Calculated properties

## HfTa2Si3C6 (P3m1, trigonal)
r2SCAN results
unit-cell volume: 150.1 Å³
number of atoms in the cell: 12
volume per atom: 12.51 Å³